Calculated properties

Formula & Space group & Functional & Result \\
\hline
TiNbAl$_{4}$ intermetallic & F$\bar{4}$3m & rev-vdW-DF2 & volume of the unit cell 379.9 Å³; number of atoms in the cell 24 \\
Pd$_{3}$AuSn intermetallic & C2/c & r2SCAN & volume of the unit cell (Z = 4) 328.2 Å³ \\